Simulation summary

ilmenite NbLiO3 / DFT-PBEsol / unit cell volume (hexagonal axes, 30 atoms) 330.6 Å³
cubic ScAgFr2F6 (Fm-3m) / DFT-r2SCAN / unit cell volume (40 atoms) 744.8 Å³ / volume per atom 18.62 Å³